[r2SCAN meta-GGA] orthorhombic KH2PO4, evaluated at temperature T = 300 K: lattice thermal conductivity = 1.9 W/(m·K), phonon thermal conductivity of the isotopically pure crystal = 1.9 W/(m·K), C_V = 1.88 MJ/(m³ K); vs experiment: KH2PO4 (tetragonal, I-42d): thermal conductivity 1.3 W/(m K) (298 K)
[r2SCAN meta-GGA] Hf3Ni4Bi2Sb2 [I-42m], evaluated at temperature T = 600 K: κ_L along a = 3.8 W/(m·K), κ_L,b = 3.8 W/(m·K), lattice thermal conductivity κ_l in the c direction = 3.8 W/(m·K)
[r2SCAN meta-GGA] LiSrAlF6 [P-31c], evaluated at temperature T = 300 K: κ_L along a = 2.3 W/(m·K), κ_L,b = 2.3 W/(m·K), lattice thermal conductivity κ_l in the c direction = 2.5 W/(m·K); vs experiment: thermal conductivity 3.3 W/(m K) (trigonal, 300 K), thermal conductivity 3.1 W/(m K) (single crystal, along c)
[r2SCAN meta-GGA] SrMg2FeH8 [P-3m1], evaluated at temperature T = 300 K: lattice thermal conductivity = 7.1 W/(m·K), phonon thermal conductivity of the isotopically pure crystal = 7.3 W/(m·K), lattice thermal conductivity including grain-boundary scattering (100 nm grains) = 4.9 W/(m·K), lattice thermal diffusivity = 3.5 mm²/s, C_V = 2.05 MJ/(m³ K), anharmonic linewidth/frequency (heat-capacity-weighted, %) = 2.7